Calculated properties

At the r2SCAN level, Mg3Pb5S8 (space group R3m) shows a cell volume (hexagonal axes) of 1418 Å³ and a number of atoms in the cell of 48.
At the r2SCAN level, Cu3Mg (space group No. 59) shows a unit cell volume (8 atoms) of 104.1 Å³ and a volume per atom of 13.01 Å³.
At the MACE-MPA-0 (machine-learned potential) level, In2Sr6O (space group No. 225) shows a unit cell volume (36 atoms) of 1222 Å³.
At the PBEsol level, AuInV4Se8 (space group F-43m) shows a cell volume of 1208 Å³ and a number of formula units Z of 4.